First-principles data

[PBEsol] ZrTi4Co intermetallic (P4/mmm): magnetic moment = 0.21 μB/formula unit
[r2SCAN+U] ZnFe2(SeO3)4 (Pc): magnetic moment = 0.00 μB/formula unit
[r2SCAN] TiCuZn2 intermetallic (P4/mmm): magnetic moment = 0.00 μB/formula unit
[PBEsol] CaNi3 (R-3m) (remark: doubtful): magnetic moment = 0.75 μB/formula unit
[r2SCAN] gadolinium scandium sulfide Gd3ScS (Pm-3m) (remark: another spin order may be lower): magnetic moment = 24.62 μB/formula unit
[r2SCAN+rVV10] TeSeO (P2_1): magnetic moment = 0.00 μB/formula unit
[r2SCAN] Sr2LuCu4O8 (Cmmm): magnetic moment = 0.00 μB/formula unit
[rSCAN] DyBi2O4Cl (P4/mmm) (remark: other calculations of this phase find no net moment): magnetic moment = 5.00 μB/formula unit
[r2SCAN+rVV10] Ti2PbO2 (I4/mmm) (remark: another spin order may be lower): magnetic moment = 1.38 μB/formula unit
[r2SCAN+U] rubidium copper gallium fluoride RbCuGaF6 (C2): magnetic moment = 1.00 μB/formula unit
[r2SCAN+rVV10] silver aluminum chloride AgAlCl4 (I-42m): magnetic moment = 0.00 μB/formula unit
[r2SCAN+U] BaCo(PO4)F (P2_12_12_1): magnetic moment = 0.00 μB/formula unit
[r2SCAN] lithium barium silver arsenide LiBaAgAs2 (I-4m2): magnetic moment = 0.00 μB/formula unit
[PBE] Na3BS3 (P-1): magnetic moment = 0.00 μB/formula unit
[LDA] Fe4Co2PdNi (P4mm) (remark: another spin order may be lower): magnetic moment = 15.22 μB/formula unit
[r2SCAN] L12 Pt3Ni (Pm-3m): magnetic moment = 0.00 μB/formula unit
[PBEsol] mercury manganese sulfide HgMnS2 (R3m) (remark: not the ground state): magnetic moment = 4.99 μB/formula unit
[r2SCAN] manganese carbide Mn7C (Pmm2) (remark: the magnetic order is undecided): magnetic moment = 4.31 μB/formula unit
[r2SCAN] niobium selenide Nb2Se3 (P2_1/m): magnetic moment = 0.00 μB/formula unit
[r2SCAN+rVV10] potassium lead bismuth oxide KPb2BiO6 (C2/m): magnetic moment = 0.00 μB/formula unit
[r2SCAN+rVV10] barium dysprosium silver telluride BaDyAgTe3 (Cmcm) (remark: 4f moments left out): magnetic moment = 0.00 μB/formula unit
[r2SCAN+rVV10] Ba2InSbSe5 (Cmc2_1): magnetic moment = 0.00 μB/formula unit
[r2SCAN] NaC2O2 (P2_1/c): magnetic moment = 0.00 μB/formula unit
[PBEsol] NiTa2O6 (P42/mnm) (remark: other calculations of this phase find no net moment): magnetic moment = 2.00 μB/formula unit
[r2SCAN] MnRh5Al2 intermetallic (P4/mmm): magnetic moment = 0.00 μB/formula unit
[r2SCAN] beta-Nb2C: magnetic moment = 0.00 μB/formula unit
[HSE06] barium copper scandium oxide Ba2CuScO4 (P4/mmm): magnetic moment = 0.00 μB/formula unit
[r2SCAN] MnTiS2 (P-6m2): magnetic moment = 0.00 μB/formula unit
[r2SCAN] MnPt12Cu3 (P4/mmm): magnetic moment = 4.8 μB/formula unit
[r2SCAN] iron tin silicide Fe5Sn2Si (Cmmm) (remark: not the ground state): magnetic moment = 6.39 μB/formula unit
[r2SCAN] Cs4WAs2Se2 (Ccc2): magnetic moment = 0.00 μB/formula unit
[HSE06] holmium aluminum oxide HoAlO3 (Pnma) (remark: 4f moments left out): magnetic moment = 0.00 μB/formula unit